Calculated properties

Task: estimate the r²SCAN result for Ti3TlN in Cmcm.
Answer: unit cell volume 303.8 Å³ and number of formula units Z 4

Task: estimate the vdW-DF3-opt1 result for Ca2La2Zn in No. 63.
Answer: unit cell volume (Z = 4) 634.9 Å³